{"formula": "tetragonal Ca₂AgZn₃Ge₄", "sg": "P4̄m2, No. 115", "xc": "DFT-r2SCAN", "EFG Vzz (Ca) [×10²¹ V/m²]": 0.92, "ηQ(Ca)": 0.40, "magnitude of the Ca quadrupole coupling constant [MHz]": 0.909, "highest ν_NQR(Ca) [MHz]": 0.192, "EFG Vzz (Ag) [×10²¹ V/m²]": -3.03, "ηQ(Ag)": 0.00}
{"formula": "orthorhombic CeRu₂CP", "sg": "Cmcm, No. 63", "xc": "DFT-r2SCAN", "EFG Vzz (Ru) [×10²¹ V/m²]": 3.02, "ηQ(Ru)": 0.91, "magnitude of the Ru quadrupole coupling constant [MHz]": 33.6, "highest ν_NQR(Ru) [MHz]": 9.02, "EFG Vzz (C) [×10²¹ V/m²]": -2.67, "ηQ(C)": 0.36}
{"formula": "orthorhombic La₂Pd₃Si", "sg": "Pmm2, No. 25", "xc": "DFT-r2SCAN", "EFG Vzz (Si) [×10²¹ V/m²]": 4.32, "ηQ(Si)": 0.01}
{"formula": "monoclinic V₂RuPt", "sg": "C2/m, No. 12", "xc": "DFT-r2SCAN", "EFG Vzz (V) [×10²¹ V/m²]": -3.31, "ηQ(V)": 0.26, "magnitude of the V quadrupole coupling constant [MHz]": 4.16, "highest ν_NQR(V) [MHz]": 0.884, "EFG Vzz (Ru) [×10²¹ V/m²]": -2.16}
{"formula": "hexagonal Ti₄InC₂Se", "sg": "P6̄m2, No. 187", "xc": "DFT-r2SCAN", "EFG Vzz (In) [×10²¹ V/m²]": -24.5, "ηQ(In)": 0.00, "magnitude of the In quadrupole coupling constant [MHz]": 457, "highest ν_NQR(In) [MHz]": 76.2, "EFG Vzz (C) [×10²¹ V/m²]": 0.25, "ηQ(C)": 0.00}
{"formula": "orthorhombic CsTlPb₂Cl₆", "sg": "Amm2, No. 38", "xc": "r2SCAN+rVV10", "EFG Vzz (Cs) [×10²¹ V/m²]": 8.02, "ηQ(Cs)": 0.64, "magnitude of the Cs quadrupole coupling constant [MHz]": 0.665, "highest ν_NQR(Cs) [MHz]": 0.136, "EFG Vzz (Tl) [×10²¹ V/m²]": 4.37, "ηQ(Tl)": 0.55}
{"formula": "Mg2Pd4Pt2B", "sg": "I4/mmm", "xc": "DFT-r2SCAN", "EFG Vzz (B) [×10²¹ V/m²]": -0.57, "ηQ(B)": 0.00, "magnitude of the B quadrupole coupling constant [MHz]": 0.557, "highest ν_NQR(B) [MHz]": 0.279}
{"formula": "rhombohedral SrRhZnGa", "sg": "R3m, No. 160", "xc": "DFT-r2SCAN", "EFG Vzz (Zn) [×10²¹ V/m²]": 9.32, "ηQ(Zn)": 0.00, "magnitude of the Zn quadrupole coupling constant [MHz]": 27.5, "highest ν_NQR(Zn) [MHz]": 8.25, "EFG Vzz (Ga) [×10²¹ V/m²]": 13.5, "ηQ(Ga)": 0.00}
{"formula": "tetragonal Sr₂Ag₃ZnAl₄", "sg": "P4̄m2, No. 115", "xc": "DFT-r2SCAN", "EFG Vzz (Sr) [×10²¹ V/m²]": 1.93, "ηQ(Sr)": 0.19, "magnitude of the Sr quadrupole coupling constant [MHz]": 14.2, "highest ν_NQR(Sr) [MHz]": 2.36, "EFG Vzz (Zn) [×10²¹ V/m²]": -1.22, "ηQ(Zn)": 0.00}
{"formula": "monoclinic Pa₂N₃F", "sg": "C2/m, No. 12", "xc": "DFT-r2SCAN", "EFG Vzz (F) [×10²¹ V/m²]": -0.89, "ηQ(F)": 0.15}
{"formula": "tetragonal Ca₃Ni₄B₄N₃", "sg": "I4/mmm, No. 139", "xc": "DFT-r2SCAN", "EFG Vzz (Ni) [×10²¹ V/m²]": 2.84, "ηQ(Ni)": 0.08, "magnitude of the Ni quadrupole coupling constant [MHz]": 11.1, "highest ν_NQR(Ni) [MHz]": 5.58}
{"formula": "hexagonal SrLaNi₄Si₂", "sg": "P6̄m2, No. 187", "xc": "DFT-r2SCAN", "EFG Vzz (Sr) [×10²¹ V/m²]": -9.86, "ηQ(Sr)": 0.00, "magnitude of the Sr quadrupole coupling constant [MHz]": 72.7, "highest ν_NQR(Sr) [MHz]": 12.1, "EFG Vzz (La) [×10²¹ V/m²]": -18.4, "ηQ(La)": 0.00}